DFT results

orthorhombic CSi<sub>9</sub> in Imm2 / PBEsol / lowest zone-center optical phonon frequency (negative if imaginary) 116.1 cm⁻¹ / mean linear thermal expansivity at room temperature 1.888 ppm/°C / mode-averaged Grüneisen parameter at room temperature 0.324 / molar heat capacity at constant pressure and 300 K 193.1 J/(mol K) / S_298.15 186.1 J/(mol K)